Simulation summary

| Crystal | Symmetry | System | experiment | Method | Remark | Result |
|---|---|---|---|---|---|---|
| monoclinic C7H7ClN2O3 | C2/c, no. 15 | - | - | r2SCAN+rVV10 | - | 2p orbital population per C atom (occupied states) 2.6; DOS-weighted average of E − E_VBM over occupied C 2p states -4.91 eV; 1s orbital population per H atom (occupied states) 0.5; DOS-weighted average of E − E_VBM over occupied H 1s states -5.65 eV; 2p orbital population per O atom (occupied states) 4.8; DOS-weighted average of E − E_VBM over occupied O 2p states -3.43 eV |
| orthorhombic Li2RbCsCl4 | Amm2, no. 38 | - | - | HSE06+BSE | - | lowest direct exciton binding energy 1.068 eV; E_opt (first bright exciton) 5.449 eV; n_BSE(589 nm) 1.734 |
| monoclinic Ca2ZnB2O6 | C2/m, no. 12 | - | - | DFT (r2SCAN) | - | conduction-band density-of-states effective mass 0.50 m_0; effective density of states in the conduction band at 300 K 8.8e+18 cm⁻³; energy separation between the two lowest conduction bands 0.15 eV; effective mass of holes 1.6 m_0; hole density-of-states effective mass 4.5 m_0; hole effective density of states (Nv) at 300 K 2.4e+20 cm⁻³ |
| tetragonal Ru8Ge | I4/mmm, no. 139 | - | - | DFT (r2SCAN) | - | average volume per atom 14 A^3/atom |
| monoclinic Fe2SrF6 | C2/m, no. 12 | - | - | r2SCAN+U | - | hole effective density of states (Nv) at 300 K 1.3e+21 cm⁻³; splitting between the top valence band and the next same-spin band 0.11 eV; separation of the valence-band edges of the two spin channels 1.80 eV |
| monoclinic HoKP4O12 | C2/c, no. 15 | - | - | DFT (r2SCAN) | - | elastic stiffness C46 8.3 GPa |
| orthorhombic yttrium monosilicide (010)/orthorhombic barium metaniobate (001) Schottky contact | - | - | - | r2SCAN+rVV10 with HSE06 band edges | this method failed a lab check: a barrier's change between two metals on one substrate | n-type barrier height 0.38 eV; p-type barrier height 3.96 eV |
| amorphous zirconia covered by BaSn | - | - | - | DFT (r2SCAN) | a learned potential made the glass; this method failed a lab check: effective work function on HfO₂ | metal gate effective work function 3.604 eV |
| YZr4O9 | P1 | (001) surface, ending in YO over O, Zr and 2 O, from the bulk band edges | - | DFT (r2SCAN) | - | E_vac − E_VBM 3.4 eV |
| BiCrO3 | C2/c | at 300 K | - | r2SCAN+U | - | cutoff frequency for 50% of the phonon heat transport in 100 nm grains 65 cm-1; cutoff frequency for 90% of the phonon heat transport in 100 nm grains 284 cm-1 |
| tetragonal ZnRu2Y3(110) slab | P4/mmm, no. 123 | 9.6 Å slab | - | HISS | - | computed band gap 0.0 eV |
| tetragonal Ti2SrAs2O | P4/mmm, no. 123 | - | - | DFT (r2SCAN) | - | elastic stiffness C11 180 GPa; elastic stiffness C12 99.5 GPa; elastic stiffness C13 37.8 GPa; elastic stiffness C33 82.7 GPa; elastic stiffness C44 11.4 GPa; elastic stiffness C66 70.1 GPa |
| monoclinic Sr6Sb2AsSe | P21/c, no. 14 | - | - | r2SCAN+rVV10 | - | computed SOC-corrected band gap 0.00 eV |
| rhombohedral CaNa2GeCl6 | R3, no. 146 | - | - | r2SCAN+rVV10 | - | in-plane (ab) hole effective mass 4.3 m_0; hole effective mass along c 6.7 m_0 |
| orthorhombic ZnHo2BaO5 | Pnma, no. 62 | - | - | DFT (r2SCAN) | - | ΔEf -3.2 eV atom⁻¹ |
| tetragonal AlV2 | I4/mmm, no. 139 | using the Nb2Al cell parameters | - | DFT (r2SCAN) | - | elastic constant C13 29.29 GPa; elastic constant C33 117.9 GPa; elastic constant C44 66.97 GPa; ν_VRH 0.155; polycrystalline longitudinal sound velocity 5.390 km/s; polycrystalline transverse sound velocity 3.445 km/s |
| tetragonal Pt2SrO4 | I41/a, no. 88 | - | - | DFT (r2SCAN) | - | unsigned quadrupole coupling constant (QCC) of O 5.29 MHz; highest ν_NQR(O) 1.49 MHz |
| tetragonal ordered Sn0.5Ge0.5O | P4mm, no. 99 | - | - | rVV10 | doubtful | lowest optical-branch frequency at the BZ center (negative for an imaginary mode) 62.02 cm-1 |
| trigonal GaSnInF6 | P3, no. 143 | - | - | rVV10 | - | ΔEf -2.4 eV atom⁻¹ |
| tetragonal dinickel boride | I4/mcm, no. 140 | germanium dissolved at low concentration | - | DFT (r2SCAN) | it replaces Ni | ΔH_sol at saturation 1.21 eV; ΔV on adding the solute 4.3 Å³ per solute atom |
| Ba0.514Sr0.486O2 | I4/mmm, no. 139 | random mixed crystal | - | DFT (r2SCAN) | - | ⟨dNN(Sr–O)⟩ 2.67 Å; ⟨dNN(Ba–O)⟩ 2.76 Å |
| 2H-tungsten diselenide | P63/mmc, no. 194 | Ge_Se defect, at the defect's most favorable μ limit | - | r2SCAN+rVV10 with HSE06 band edges | - | formation energy E_f of the defect with charge +2 for a Fermi level at the top of the valence band 2.93 eV; formation energy E_f of the defect with charge +1 for a Fermi level at the top of the valence band 2.47 eV; formation energy E_f of the defect with charge 0 for a Fermi level at the top of the valence band 2.20 eV; formation energy E_f of the defect with charge -1 for a Fermi level at the top of the valence band 2.67 eV; formation energy E_f of the defect with charge -2 for a Fermi level at the top of the valence band 3.76 eV |
| Cs2LuYSi2S8 | C2 | - | - | PBEsol, at the ground state's structure | - | estimated energy of the trivalent cerium 5d state below the bottom of the conduction band 0.62 eV |
| tetragonal VFe3Se4 | P-4, no. 81 | - | - | DFT (r2SCAN) | - | linear pressure coefficient of Eg -42.0 meV/GPa; computed volume deformation potential of the band gap aV 1.47 eV; computed dE_g^dir/d ln V 1.18 eV; log-log slope of magnetic moment versus volume 0.19; bulk modulus 35.0 GPa |
| tetragonal potassium tetrasilicate | P-421m, no. 113 | - | K2Si4O9 (phase not stated): density = 2.335 g/cm³ | r2SCAN+rVV10 | - | volumetric mass density 2.20 g cm⁻³; formation energy ΔEcp relative to the most competing phases 90 meV per atom; atomisation energy per atom 5.94 eV atom⁻¹ |
| hexagonal Nb2AlC(0001)/orthorhombic trinickel boride (010) stack | - | - | - | r2SCAN+rVV10 | - | work of separation W_sep 5.69 J/m2; minimum interfacial distance 2.40 Å; contact potential difference (CPD) -0.10 eV |
| monoclinic ZnSr2N2 | C2/m, no. 12 | - | - | DFT (r2SCAN) | - | Sr-site bond length averaged over the 4 nearest neighbours 2.605 Å |
| YZr3 | P63/mmc | - | - | DFT (r2SCAN) | - | orbital-resolved DOS at EF for Y 4d (eV⁻¹ per Y atom) 0.42; orbital-resolved DOS at EF for Zr 4d (eV⁻¹ per Zr atom) 0.68 |
| triclinic Cd16AuGe8Si8P31(10-1) slab | P1, no. 1 | - | - | DFT (r2SCAN) | - | surface energy γ 0.8 J/m2 |
| monoclinic zirconia | P21/c, no. 14 | Sr_Zr-Ca_Zr associate | - | hybrid DFT (HSE06) | - | metastable (4-/3-) level relative to the valence band maximum 1.70 eV; metastable (4-/3-) level's depth below the conduction band minimum 3.50 eV |
| orthorhombic TaAgCs2S4 | Fddd, no. 70 | 300 K | - | r2SCAN+rVV10 | - | median MFP of heat-carrying phonons 4.9 nm; median speed of heat-carrying phonons 1.3 km/s; κ-weighted median phonon relaxation time 4.4 ps |
| hexagonal BiTi4N2S(11-20) slab | P-6m2, no. 187 | 4.8 Å slab | - | HSE12 | - | computed band gap 0.0 eV |